DFT results

Al<sub>2</sub>In<sub>2</sub>ScN<sub>5</sub> (R3m), R3m order with 30% unlike pairs; DFT (PBEsol); energy per atom referenced to the R3m-ordered phase with 20% unlike pairs: -2.952 meV per atom